DFT results

According to r²SCAN with the gap of HSE06, with independent particles, orthorhombic Ba₃GeO₄ [Pmn2₁, orthorhombic] has a film's extinction coefficient k at 633 nm of 0.00 and a film's refractive index n at 633 nm of 2.06.